First-principles data

Ho2Au2In [P4/mbm] | r2SCAN | resistivity rise at 300 K: 0.34 % per K | resistivity at 77 K: 9.5 μΩ cm | resistivity of 8nm wire along best of three axes at 300 K: 30 μΩ cm | current weighted mean free path at 300 K: 4.5 nm | Drude lifetime at 300 K: 7.0 fs | electronic thermal conductivity by Wiedemann Franz at 300 K: 17 W/(m K)
CsCl-type WTa | r2SCAN | resistivity rise at 300 K: 0.36 % per K | resistivity at 77 K: 1.0 μΩ cm | resistivity of 8nm wire along best of three axes at 300 K: 16 μΩ cm | current weighted mean free path at 300 K: 11 nm | Drude lifetime at 300 K: 11 fs | electronic thermal conductivity by Wiedemann Franz at 300 K: 110 W/(m K)
dysprosium nickel boride (DyNi4B) [P6/mmm] | r2SCAN | resistivity rise at 300 K: 0.38 % per K | resistivity at 77 K: 2.7 μΩ cm | resistivity of 8nm wire along best of three axes at 300 K: 16 μΩ cm | current weighted mean free path at 300 K: 9.3 nm | Drude lifetime at 300 K: 20 fs | electronic thermal conductivity by Wiedemann Franz at 300 K: 40 W/(m K)
titanium carbide (Ti8C5) [R-3m] | r2SCAN | resistivity rise at 300 K: 0.48 % per K | resistivity at 77 K: 2.3 μΩ cm | resistivity of 8nm wire along best of three axes at 300 K: 79 μΩ cm | current weighted mean free path at 300 K: 9.5 nm | Drude lifetime at 300 K: 30 fs | electronic thermal conductivity by Wiedemann Franz at 300 K: 17 W/(m K)